Q: What does GGA-PBEsol give for W₂MoSi₆ in C2/m, #12?
A: The unit cell volume is 239.9 Å³ and the number of atoms in the cell is 18.

Task: estimate the r2SCAN+rVV10 result for Mg₂Sc₂Ti₅O₂N₇ in I4/mmm, #139.
Answer: unit-cell volume 353.5 Å³, number of formula units Z 2 and volume per atom 9.820 Å³

Q: What does r²SCAN give for Zr₂ZnAl in Pmmm, #47?
A: The volume of the conventional unit cell (4 atoms) is 75.13 Å³ and the volume per atom is 18.78 Å³.

Task: estimate the PBE+D3(BJ) result for silica (SiO₂) in I4₁/amd, #141.
Answer: unit cell volume 105.1 Å³, number of formula units Z 4 and volume per atom 8.755 Å³